## ZnPd₂Ni (I4/mmm, No. 139)
DFT (r2SCAN) results
magnitude of e²qQ/h at the Pd site: 56.9 MHz
highest nuclear quadrupole resonance frequency of palladium: 17.1 MHz
EFG tensor eigenvalue V_zz for Zn: -0.97 ×10²¹ V/m²
(V_xx − V_yy)/V_zz at the Zn site: 0.00
magnitude of e²qQ/h at the Zn site: 2.87 MHz
highest nuclear quadrupole resonance frequency of zinc: 0.860 MHz

## Rh₃Nb (P6₃/mmc, No. 194)
DFT (r2SCAN) results
heat of formation: -0.57 eV/atom

## CrZnN₂ (I4̄2d, No. 122)
hybrid DFT (HSE06) results
theoretical energy gap: 0.99 eV

## Rh₄ZrCa₃ (P4/mmm, No. 123)
DFT (r2SCAN) results
unscreened intraband plasma energy: 4.83 eV
lowest plasmon energy ħω_pl: 10.99 eV
plasmonic FOM (−Re ε/Im ε) at 633 nm: 0.57
solar absorptance of an opaque sample: 38 %
daylight transmission at 10 nm thickness: 40 %
spectral width of the indefinite-permittivity range: 0.00 eV